Computed values

Q: What does MACE-MPA-0+D3(BJ) (machine-learned potential) give for AlInSi2S6 (Cm)?
A: The cell volume (20 atoms) is 419.1 Å³.

Q: What does r2SCAN+rVV10 give for CsYGeCl$_6$ (P312, no. 149)?
A: The cell volume is 311.4 Å³ and the number of atoms in the cell is 9.

Task: estimate the r2SCAN meta-GGA result for Cs$_2$Rb$_2$K$_4$Pd$_3$PtTe$_8$ (P1, no. 1).
Answer: cell volume 705.8 Å³ and number of formula units Z 1

Task: estimate the vdW-DF2 result for Hg$_3$ZnSTeSe$_2$ (Amm2, no. 38).
Answer: cell volume 518.4 Å³ and number of formula units Z 2

Q: What does PET-MAD-S 1.6 (machine-learned potential) give for magnesium metavanadate (MgV$_2$O$_6$) (C2/m, no. 12)?
A: The cell volume (18 atoms) is 238.4 Å³.

Task: estimate the DFT (PBEsol) result for YMg$_5$Pt (P4/mmm, no. 123).
Answer: cell volume (7 atoms) 156.9 Å³

Q: What does r2SCAN meta-GGA give for GaAl$_3$Sb$_4$ (Cc, no. 9)?
A: The cell volume is 940.7 Å³ and the number of formula units Z is 4.

Q: What does r2SCAN meta-GGA give for rhombohedral KIO3 (R3m)?
A: The cell volume (hexagonal axes) is 268.1 Å³ and the number of formula units Z is 3.

Q: What does TM give for Al$_2$InP$_3$ (P6$_3$22, no. 182)?
A: The cell volume (Z = 2) is 208.9 Å³ and the volume per atom is 17.41 Å³.

Q: What does SevenNet-l3i5 (machine-learned potential) give for Cs$_2$PdAuO$_4$ (Amm2, no. 38)?
A: The cell volume is 398.8 Å³ and the number of atoms in the cell is 16.

Q: What does DFT (PBEsol) give for silver tetracyanoborate (AgBC$_4$N$_4$) (P-43m, no. 215)?
A: The cell volume (Z = 1) is 183.7 Å³.

Task: estimate the PET-OMAD-S (machine-learned potential) result for ZrGa$_2$ (Fddd, no. 70).
Answer: cell volume (24 atoms) 429.3 Å³